Computed values

With r2SCAN, we obtain for a dilute Cu impurity in cubic Ni$_2$Nb$_4$N (space group Fd$\bar{3}$m, #227) (remark: it replaces Ni) a heat of solution at saturation of -0.19 eV and a change of volume of 0.8 Å³ per solute atom.

With r2SCAN, we obtain for a dilute Mn impurity in L21 SnCuRh$_2$ (remark: it replaces Cu) a heat of solution at saturation of -0.07 eV, a change of volume of 2.7 Å³ per solute atom and a solute moment of 4.0 μB.

Calculations on a dilute Si impurity in rock-salt MnN with r2SCAN (remark: it replaces Mn) yield a heat of solution at saturation of 1.75 eV and a change of volume of -0.6 Å³ per solute atom.